[r2SCAN meta-GGA] Li6YLuP4 (C2/m), on the lattice of Li6YLuAs4 (remark: without LO-TO splitting): highest zone-center phonon = 454 cm⁻¹
[r2SCAN meta-GGA] HfZn2Ge2 (Cmcm) (remark: metallic, and in good metals electrons carry most of the heat): bulk over shear modulus = 2.51, longitudinal sound speed = 4.29 km/s, transverse sound speed = 2.19 km/s, mean sound speed = 2.46 km/s, Debye temperature = 288 K, minimum lattice thermal conductivity = 0.75 W/(m K)
[r2SCAN meta-GGA] Fr3CrH6 (Fm-3m): magnetic moment = 0.00 μB per atom
[HSE06 hybrid DFT] Pb7Se6Te (R3m): electron effective mass = 0.43 electron masses
[r2SCAN meta-GGA] Mg(OH)F (Pnma), at 300 K: median speed (heat carriers along the worst direction) = 2.6 km/s, median lifetime (heat carriers along the worst direction) = 7.2 ps
[r2SCAN+SOC] Ba3MgGe2 (Ibam) (remark: The undoped crystal's own electrons and holes change the coefficient by 10 μV/K or more up to 10¹⁹ per cm³ at 600 K and up to 10²⁰ at 900 K, and the second set's often at heavier doping and lower temperature too. Those values, of which some even have their sign reversed, hang on the gap, and on giving electrons and holes the same relaxation time. r2SCAN usually makes a gap too narrow. HSE06 gives these bands a gap of 0.46 eV): undoped Seebeck coefficient (c, 300 K) = -160 μV/K, undoped Seebeck coefficient (c, 600 K) = -80 μV/K, undoped Seebeck coefficient (c, 900 K) = -53 μV/K
[r2SCAN meta-GGA] BaCu2Si2 (I4/mmm): volume = 18.9 Å³ per atom
[r2SCAN meta-GGA] Mn2NiAl (I-4m2): resistivity times mean free path along worst axis = 27.1 ×10⁻¹⁶ Ω m², spin polarisation of current = 21 %
[GGA-PBEsol] HfTiFe4 (F-43m) (remark: doubtful): bulk modulus = 183 GPa
[r2SCAN+rVV10] Cr2ZrTe4 (C2/m): plasma frequency = 2.56 eV, rms Fermi velocity = 4.24 ×10⁵ m/s, resistivity times mean free path = 34.0 ×10⁻¹⁶ Ω m², lowest plasma frequency = 1.17 eV, highest plasma frequency = 3.26 eV, resistivity times mean free path along best axis = 21.2 ×10⁻¹⁶ Ω m²
[r2SCAN+U] SrNiRuO6 (C2): bulk over shear modulus = 2.72, longitudinal sound speed = 5.71 km/s, transverse sound speed = 2.83 km/s, mean sound speed = 3.18 km/s, Debye temperature = 404 K, minimum lattice thermal conductivity = 1.1 W/(m K)
[r2SCAN+rVV10] Mg2NF (001) covered by TiPtGe (100): work of separation = 2.24 J/m², shortest distance across = 2.05 Å, interface dipole = 2.34 eV